## rhombohedral Cs3AuSe2 in R-3c
DFT-PBEsol results
density: 4.89 g/cm³

## orthorhombic Nb2VN5 in Cmcm
DFT-r2SCAN results
density: 5.28 g/cm³
energy above competing phases: 174 meV/atom
cohesive energy: 6.07 eV/atom

## rhombohedral ordered Sn0.5Ge0.5Te in R3m
r2SCAN+rVV10 results
density: 6.27 g/cm³
energy above competing phases: 23 meV/atom
cohesive energy: 3.28 eV/atom

## CaCl2 in Fm-3m
r2SCAN+rVV10 results
density: 2.49 g/cm³
cohesive energy: 4.38 eV/atom
experimental value: CaCl2 (Pnnm): density = 2.1 g/cm³ (298 K), cohesive energy = 291.5 kcal/mol

## trigonal Hg10Te9 in P3m1
DFT-r2SCAN results
density: 7.58 g/cm³
energy above competing phases: 19 meV/atom
cohesive energy: 1.49 eV/atom
states at Fermi level: 0.002 per eV per atom

## tetragonal dimanganese boride in I4/mcm, treated as non-magnetic
DFT-PBE results
density: 7.63 g/cm³
cohesive energy: 5.07 eV/atom
states at Fermi level: 0.77 per eV per atom
experimental value: Mn2B (CuAl2 type, I4/mcm): density = 7.2 g/cm³ (directly measured, not X-ray, direct density measurement)

## cubic Sn4GeC3 in P-43m
DFT-PBE results
density: 6.269 g/cm³
mean distance to the nearest neighbour: 2.300 Å
lattice constant a: 5.367 Å
mean distance from Ge to its 4 nearest neighbours: 2.499 Å
mean distance from C to its 4 nearest neighbours: 2.271 Å

## triclinic aluminium titanate in P-1
r2SCAN+rVV10 results
density: 4.07 g/cm³
cohesive energy: 6.69 eV/atom
experimental value: Al2TiO5 (Cmcm): density = 3.702 g/cm³

## hexagonal La3TiBi5 in P63/mcm
DFT-r2SCAN results
density: 9.26 g/cm³
energy above competing phases: -12 meV/atom
cohesive energy: 4.04 eV/atom
states at Fermi level: 0.33 per eV per atom

## SrPtSn2Sb in I4mm
DFT-r2SCAN results
density: 7.99 g/cm³
energy above competing phases: 64 meV/atom
cohesive energy: 3.98 eV/atom
states at Fermi level: 0.19 per eV per atom

## zinc-blende aluminum arsenide in F-43m
DFT-PBEsol results
density: 3.694 g/cm³
mean distance to the nearest neighbour: 2.459 Å
lattice constant a: 5.680 Å
mean distance from the Al site to its 4 nearest neighbours: 2.459 Å
experimental value: density = 3.7 g/cm³ (zincblende, 298 K), a = 5.661 Å (zincblende, 298 K)

## Mo3TeSe3 in R-3
r2SCAN+rVV10 results
density: 7.00 g/cm³
states at Fermi level: 0.523 per eV per atom

## rhombohedral Li7Sr4Pt4Al8 in R-3m
DFT-r2SCAN results
density: 4.64 g/cm³
cohesive energy: 3.63 eV/atom

## triclinic Na2FeO3 in P1
r2SCAN+U results
density: 3.76 g/cm³

## FeVO4·H2O in P-1
r2SCAN+U results
density: 3.28 g/cm³
energy above competing phases: -12 meV/atom
experimental value: density = 3.28 g/cm³ (schubnelite)

## hexagonal NaNbO2 in P63/mmc
DFT-PBEsol results
density: 5.62 g/cm³

## orthorhombic NbGaGe in Fdd2
DFT-r2SCAN results
density: 8.00 g/cm³
energy above competing phases: 26 meV/atom
cohesive energy: 4.72 eV/atom
states at Fermi level: 0.30 per eV per atom

## orthorhombic Y3Ni4Ga7 in Immm
DFT-r2SCAN results
density: 7.02 g/cm³
energy above competing phases: 72 meV/atom
cohesive energy: 4.23 eV/atom
states at Fermi level: 0.54 per eV per atom

## monoclinic CaAlVO5 in C2/c
r2SCAN+rVV10 results
density: 3.60 g/cm³
cohesive energy: 6.24 eV/atom

## tetragonal Zr2Ir2Sn in P4/mbm
DFT-PBE results
density: 11.81 g/cm³
energy above competing phases: 45 meV/atom
cohesive energy: 6.80 eV/atom
states at Fermi level: 0.23 per eV per atom

## O3-sodium ferrite
r2SCAN+U results
density: 4.33 g/cm³
energy above competing phases: -53 meV/atom
experimental value: NaFeO2 (phase not stated): density = 4.05 g/cm³

## Cs2AgCdCl6 in I4/mmm
DFT-r2SCAN results
density: 3.98 g/cm³
cohesive energy: 2.85 eV/atom

## tetragonal SbCNCl6 in I4
optB86b-vdW results
density: 1.95 g/cm³
energy above competing phases: 189 meV/atom

## KAgMgTe2 in P2/m
r2SCAN+rVV10 results
density: 4.58 g/cm³
energy above competing phases: -10 meV/atom
cohesive energy: 3.06 eV/atom

## tetragonal Ni8B4H3 in P-42m
DFT-r2SCAN results
density: 7.80 g/cm³
cohesive energy: 4.74 eV/atom
states at Fermi level: 0.268 per eV per atom

## monoclinic Fe2O3·2H2O in C2
r2SCAN+U+rVV10 results
density: 2.80 g/cm³
energy above competing phases: 128 meV/atom

## tetragonal NaRhIrSb2 in P4/nmm
DFT-r2SCAN results
density: 8.09 g/cm³
energy above competing phases: 94 meV/atom
cohesive energy: 4.10 eV/atom
states at Fermi level: 0.34 per eV per atom

## LaH2 in P-3m1
r2SCAN+rVV10 results
density: 4.92 g/cm³
energy above competing phases: 350 meV/atom
cohesive energy: 3.37 eV/atom
states at Fermi level: 0.39 per eV per atom
experimental value: LaH2 (Fm-3m): density = 5120 kg/m³

## tetragonal ThFeAl in I41md
DFT-r2SCAN results
density: 7.92 g/cm³
cohesive energy: 4.78 eV/atom
states at Fermi level: 0.724 per eV per atom

## cubic CaFe4Au3O12 in Im-3
DFT-r2SCAN results
density: 8.12 g/cm³
energy above competing phases: 36 meV/atom
cohesive energy: 4.52 eV/atom
states at Fermi level: 0.18 per eV per atom

## monoclinic CdNiF4 in P2/c
r2SCAN+U results
density: 5.35 g/cm³
energy above competing phases: 32 meV/atom

## tetragonal HfAg in P4/nmm
DFT-PBEsol results
density: 12.63 g/cm³
states at Fermi level: 0.53 per eV per atom